ScGa₃O₆ [R3] was studied in AM05, where its unit cell volume (hexagonal axes) equals 309.8 Å³, its number of atoms in the cell equals 30 and its volume per atom equals 10.33 Å³.
Within SG4, Cd₇ZnSe₈ [P3m1] is found to have a unit cell volume of 440.4 Å³, a number of atoms in the cell of 16 and a volume per atom of 27.52 Å³.
Within PBEsol, Lu₂ZrO₅ [C2/c] is found to have a unit cell volume of 432.8 Å³ and a number of atoms in the cell of 32.
Within r2SCAN+D3(BJ), TiPt₂S₃Se₃ [P3m1] is found to have a unit cell volume of 182.6 Å³ and a number of atoms in the cell of 9.
Within r2SCAN, Ni₃Sb₂Te₂ [Cm] is found to have a unit cell volume (14 atoms) of 277.3 Å³.
Within PET-MAD-S 1.6 (machine-learned potential), HfZr₂CN₂ [Imm2] is found to have a unit cell volume of 147.5 Å³, a number of formula units Z of 2 and a volume per atom of 12.29 Å³.
Cd2SbPTe6 [Cm] was studied in PBE+D3(BJ), where its unit cell volume equals 588.8 Å³ and its number of atoms in the cell equals 20.
Within r2SCAN, LaPdZnPb₂ [I-4m2] is found to have a unit cell volume of 248.0 Å³ and a number of formula units Z of 2.
Ta2Nb3C5 [P-6m2] was studied in SevenNet-l3i5 (machine-learned potential), where its unit cell volume equals 117.3 Å³ and its number of atoms in the cell equals 10.
Within PBEsol, ZrTiSi [I4/mmm] is found to have a unit cell volume of 204.8 Å³ and a number of atoms in the cell of 12.
Within PET-MAD-S 1.6 (machine-learned potential), Al₂CS [R3m] is found to have a unit cell volume (hexagonal axes, 12 atoms) of 184.2 Å³.
Within PBEsol, CdHg₃Sn₂Si₂P₈ [C2] is found to have a unit cell volume (32 atoms) of 738.8 Å³.